First-principles data

L21 Cu2TiIn by r²SCAN -> density of states at the Fermi level 0.45 per eV per atom